crystal, theory, remark, result
RbErS2 (0001) covered by Ca (111), r²SCAN+rVV10, this method failed a lab check: work of separation, work of separation per unit area 0.126 J m-2
NiSi3P4 (102) covered by B6As (10-11), r²SCAN+rVV10, -, work of separation per unit area 3.09 J m-2; minimum interfacial distance 1.97 Å; dipole-induced potential shift at the interface 0.43 eV
ZnPdF6 (01-12) covered by ZnO (10-10), r²SCAN+rVV10, -, work of separation per unit area 0.73 J m-2; minimum interfacial distance 2.01 Å; dipole-induced potential shift at the interface -1.54 eV
"Ba3In2O6 (001) covered by GaAs (110), fit 2", r²SCAN+rVV10, -, work of separation per unit area 0.504 J m-2; minimum interfacial distance 1.92 Å; dipole-induced potential shift at the interface 1.61 eV
R-3m Sb(0001) on I41/a AgTcO4(001), r²SCAN+rVV10, this method failed a lab check: work of separation, work of separation per unit area 0.42 J m-2
W (110) in contact with W-terminated WC (0001), r²SCAN+rVV10, -, "interface separation energy 6.63 J m-2; min(W_sep, 2γ_metal) 6.63 J m-2; equilibrium contact angle 46 °; equilibrium interface separation d_eq 2.34 Å"
Bi2Te3 (0001) covered by Li3Sb (111), r²SCAN+rVV10, -, work of separation per unit area 0.56 J m-2; minimum interfacial distance 2.78 Å
"Cu (100) covered by Re (10-10), fit 4", r²SCAN+rVV10, -, work of separation per unit area 3.92 J m-2; minimum interfacial distance 2.44 Å; contact potential across the interface 0.227 eV
"Fm-3m NaCl(100) on R-3m SrCN2(11-20), fit 3", r²SCAN+rVV10, -, work of separation per unit area 0.390 J m-2; minimum interfacial distance 2.40 Å; dipole-induced potential shift at the interface 0.417 eV
hexagonal MoTe2 (0001) covered by GaSb (110), r²SCAN+rVV10, -, work of separation per unit area 0.24 J m-2; minimum interfacial distance 3.74 Å; dipole-induced potential shift at the interface -0.01 eV
Ga (010) in contact with WSi2 (101), r²SCAN+rVV10, -, "interface separation energy 2.31 J m-2; min(W_sep, 2γ_metal) 2.31 J m-2; equilibrium contact angle 42 °; equilibrium interface separation d_eq 1.75 Å"
Pm-3m PdCu3(110) on F-43m HfPdSn(110), r²SCAN+rVV10, this method failed a lab check: work of separation, work of separation per unit area 3.39 J m-2
ScNiBi (100) covered by Hg3S2Cl2 (100), r²SCAN+rVV10, -, work of separation per unit area 1.77 J m-2; minimum interfacial distance 2.32 Å; dipole-induced potential shift at the interface 0.98 eV
Cr (110) in contact with SrMoO3 (110), r²SCAN+rVV10, -, "interface separation energy 2.91 J m-2; min(W_sep, 2γ_metal) 2.91 J m-2; equilibrium contact angle 94 °; equilibrium interface separation d_eq 1.27 Å"
RuIn3 (001) covered by TiN (100), r²SCAN+rVV10, this method failed a lab check: work of separation, work of separation per unit area 1.11 J m-2
4H SiC (10-10) covered by TbAsO4 (110), r²SCAN+rVV10, -, work of separation per unit area 2.36 J m-2; minimum interfacial distance 1.57 Å; dipole-induced potential shift at the interface 0.999 eV